AgCuI₂ (space group F-43m) was studied in HSE06, where its theoretical minimum direct band gap equals 2.47 eV.
Ba₃Cd₂Zn₄O₉ (space group Immm) was studied in HSE06, where its theoretical minimum direct band gap equals 2.75 eV.